DFT results

EAM (force field) gives Ni2Fe3 (space group P4/mmm) a volume of the unit cell (10 atoms) of 114.3 Å³. LDA predicts that MoSTe (space group F-43m) has a cell volume of 1021 Å³ and a number of atoms in the cell of 48. r2SCAN gives Cu3Co3H2 (space group P-3m1) a conventional cell volume (Z = 1) of 71.76 Å³. PBEsol predicts that Zr2HfN (space group Cmc21) has a volume of the unit cell (Z = 4) of 277.6 Å³. r2SCAN gives TiSc2O5 (space group Cmc21) a unit cell volume of 399.4 Å³ and a number of atoms in the cell of 32. MS-PBEl predicts that CdSnP2 (space group P-4m2) has a cell volume of 103.7 Å³, a number of formula units Z of 1 and a volume per atom of 25.91 Å³. PBE predicts that ZnCd2MgS4 (space group P3m1) has a volume of the unit cell of 193.1 Å³ and a number of formula units Z of 1. GAM predicts that Ta2Ba2Se2OF2 (space group I4/mmm) has a volume of the conventional unit cell of 362.7 Å³ and a number of atoms in the cell of 18. PET-OMAD-S (machine-learned potential) gives SiGe (space group Imm2) a cell volume of 179.5 Å³, a number of formula units Z of 4 and a volume per atom of 22.44 Å³. r2SCAN gives Zn2Ge5N8 (space group Cmc21) a unit-cell volume (Z = 4) of 700.8 Å³. r2SCAN gives Al4NiPt2Rh (space group Cmmm) a volume of the conventional unit cell (16 atoms) of 215.2 Å³. HSE06 gives calcium azide (space group Fddd) a unit cell volume of 752.6 Å³ and a number of atoms in the cell of 56. r2SCAN gives LiPdTe (space group F-43m) a cell volume of 237.4 Å³, a number of atoms in the cell of 12 and a volume per atom of 19.78 Å³. r2SCAN+SOC predicts that Mo5Sc (space group C2/m) has a unit cell volume of 194.9 Å³ and a number of atoms in the cell of 12. SevenNet-l3i5 (machine-learned potential) predicts that Sr2BaO3 (space group P-3m1) has a cell volume (6 atoms) of 114.3 Å³. HSEsol predicts that cesium hafnium chloride (space group Fm-3m) has a unit cell volume (Z = 4) of 1126 Å³.